Computed values

## Mg$_{8}$Cs$_{2}$SbAs$_{5}$ (P4/mmm, tetragonal)
r²SCAN results
cell volume: 448.5 Å³
number of formula units Z: 1